Calculated properties

formula, space group, method, remark, net magnetisation per formula unit [μB]
NdFrPo2, P63/mmc, r²SCAN+rVV10, 4f moments left out, 0.00